First-principles data

formula & space group & method & result \\
\hline
CGaTa$_2$ MAX phase & - & DFT (r2SCAN) & quadrupole coupling size (Ga) 53.0 MHz; highest NQR line (Ga) 26.5 MHz; field gradient Vzz (C) 0.18 ×10²¹ V/m²; field gradient's asymmetry (C) 0.00 \\
Cs$_2$Mg(SCN)$_4$·2H$_2$O & C2/c & r²SCAN+rVV10 & quadrupole coupling size (Mg) 4.27 MHz; highest NQR line (Mg) 1.20 MHz; field gradient Vzz (O) -15.2 ×10²¹ V/m²; field gradient's asymmetry (O) 0.77; quadrupole coupling size (O) 9.40 MHz; highest NQR line (O) 2.58 MHz \\
HfIn$_2$Pt$_9$ & P4/mmm & DFT (r2SCAN) & quadrupole coupling size (In) 17.1 MHz; highest NQR line (In) 2.85 MHz \\
Ge$_3$La$_2$Pt$_4$Zr & P$\bar{4}$m2 & DFT (r2SCAN) & quadrupole coupling size (Zr) 27.5 MHz; highest NQR line (Zr) 8.25 MHz \\
K2NaLiSe2 & Ibam & r²SCAN+rVV10 & quadrupole coupling size (Na) 1.22 MHz; highest NQR line (Na) 0.662 MHz; field gradient Vzz (Li) -0.03 ×10²¹ V/m²; field gradient's asymmetry (Li) 0.07; quadrupole coupling size (Li) 0.029 MHz; highest NQR line (Li) 0.014 MHz \\
RbBaUO4 & I4mm & r²SCAN+U & quadrupole coupling size (Ba) 54.0 MHz; highest NQR line (Ba) 27.0 MHz \\
GaNiSc & C2/m & DFT (r2SCAN) & quadrupole coupling size (Ni) 16.8 MHz; highest NQR line (Ni) 8.41 MHz; field gradient Vzz (Ga) 6.57 ×10²¹ V/m²; field gradient's asymmetry (Ga) 0.70; quadrupole coupling size (Ga) 27.2 MHz; highest NQR line (Ga) 14.7 MHz \\
CaLaMg4 & Imm2 & DFT (r2SCAN) & quadrupole coupling size (La) 31.0 MHz; highest NQR line (La) 6.64 MHz \\
C16H16ClMnN2O3 & P21 & r²SCAN+rVV10 & quadrupole coupling size (Cl) 11.8 MHz; highest NQR line (Cl) 5.93 MHz \\
AlGaHgS$_2$Se$_2$ & C2 & r²SCAN+rVV10 & quadrupole coupling size (S) 13.8 MHz; highest NQR line (S) 7.23 MHz \\
La$_3$NbSb$_5$ & P6$_3$/mcm & r²SCAN+rVV10 & quadrupole coupling size (Nb) 65.6 MHz; highest NQR line (Nb) 10.9 MHz \\
CoGa$_3$Pr$_8$ & P6$_3$mc & DFT (r2SCAN) & quadrupole coupling size (Ga) 10.7 MHz; highest NQR line (Ga) 6.05 MHz \\
AlIr$_2$LaTi & I$\bar{4}$m2 & DFT (r2SCAN) & quadrupole coupling size (Ti) 10.3 MHz; highest NQR line (Ti) 2.22 MHz; field gradient Vzz (Al) 0.21 ×10²¹ V/m²; field gradient's asymmetry (Al) 0.00; quadrupole coupling size (Al) 0.759 MHz; highest NQR line (Al) 0.228 MHz \\
Au$_{11}$GaSr & C2/m & DFT (r2SCAN) & quadrupole coupling size (Ga) 41.7 MHz; highest NQR line (Ga) 21.0 MHz \\
Sc4Ge2O & I4/mmm & DFT (r2SCAN) & quadrupole coupling size (O) 2.49 MHz; highest NQR line (O) 0.746 MHz \\
barylite (BaBe$_2$O$_7$Si$_2$) & Pnma & DFT (r2SCAN) & quadrupole coupling size (Be) 0.281 MHz; highest NQR line (Be) 0.145 MHz; field gradient Vzz (Si) 2.41 ×10²¹ V/m²; field gradient's asymmetry (Si) 0.59 \\